BiSr3As in P21/c
functional: r2SCAN shifted to the HSE06 gap + spin-orbit coupling
static refractive index n(0): 3.10
electronic contribution to the dielectric constant: 9.60
refractive index at a wavelength of 589 nm: 3.36
zero-frequency electronic birefringence Δn(0): 0.052
refractive-index anisotropy at 589 nm: 0.526
optical absorption edge at 1 μm⁻¹ (direct transitions only): 1.02 eV

YH3 in P63cm
functional: r²SCAN
K0: 81 GPa
expt.: YH3 (P-3c1): bulk modulus 77.5 GPa

CdMgS2 in P-4m2
functional: LAK
cell volume per atom: 24.6 Å³/atom

Al4AgNi in P4/mmm
functional: r²SCAN
lowest optical phonon frequency at Γ (imaginary shown as negative): 138.2 cm-1

Ba2AcPuO6 in P21/c
functional: r2SCAN shifted to the HSE06 gap
optical absorption edge at 1 μm⁻¹ (direct transitions only): 4.06 eV
calculated onset energy in excess of the band gap Eg: 0.79 eV
optical absorption edge at 10 μm⁻¹ (direct transitions only): 5.02 eV
α at 589 nm (direct transitions only): 0.00 per μm
photovoltaic efficiency limit of a 0.5 μm film from direct optical transitions: 0.3 %

RuBiSe in P21/c
functional: PET-OMAD-S (machine-learned potential)
Voigt–Reuss–Hill shear modulus: 65.62 GPa
Young's modulus E in the Hill approximation: 164.9 GPa
νH: 0.257
polycrystalline longitudinal elastic wave velocity vl: 4.392 km s⁻¹
polycrystalline transverse sound velocity: 2.512 km s⁻¹
ΘD (elastic): 302.6 K

BaGd2CuO5 in Pnma, 155Gd Mössbauer spectrum
functional: r²SCAN
average isomer shift relative to the SmPd3 source: 0.50 mm/s

C4H9ClO2S in P21/c
functional: r2SCAN+rVV10 shifted to the HSE06 gap
optical absorption edge at 1 μm⁻¹ (direct transitions only): 6.12 eV
calculated onset energy in excess of the band gap Eg: 0.03 eV
optical absorption edge at 10 μm⁻¹ (direct transitions only): 6.37 eV
α at 589 nm (direct transitions only): 0.00 per μm
photovoltaic efficiency limit of a 0.5 μm film from direct optical transitions: 0.0 %

IrGaSe3 in R3m
functional: r²SCAN
high-frequency dielectric constant ε∞ (r2SCAN): 11.18

Zr16.67Si16.67O66.67 glass, iron on the silicon site
functional: HSE06
remark: this method missed its lab check; a learned potential made the glass
trap level σ over sites (vertical transition 0 → -1, energies from Ev): 0.29 eV
trap level σ over sites (vertical transition -1 → 0, energies from Ev): 0.14 eV
trap level σ over sites (vertical transition -1 → -2, energies from Ev): 0.14 eV
trap level σ over sites (vertical transition -2 → -1, energies from Ev): 0.36 eV

NdI3O9 in P21/c, hafnium on the neodymium site
functional: r2SCAN with HSE06 band edges
remark: 4f levels left out
(+1/-1) CTL above the VBM: 3.12 eV
(+1/-1) CTL below the CBM: 1.79 eV

CsUO11N3 in R-3c
functional: r²SCAN
low-frequency dielectric constant: 4.4

NaNpO5C in Pmn21
functional: HSE06
calculated bandgap: 3.98 eV

Sc4Ag3Al in R-3m
functional: r²SCAN
zz component of the Al electric-field-gradient tensor in its principal axis system: -0.36 ×10²¹ V/m²
Al-site field-gradient asymmetry parameter: 0.00
absolute value of the nuclear quadrupole coupling constant of aluminum: 1.29 MHz
highest-frequency Al NQR line: 0.388 MHz

Pu3NpNa3S8 in R-3m
functional: r2SCAN+rVV10
calculated bandgap: 0.56 eV

TlOsOCl4 in C2/m, +3% biaxial strain in the (100) plane, other dimensions held
functional: r²SCAN
DOS within ~0.2 eV of EF: 0.528 states/eV per atom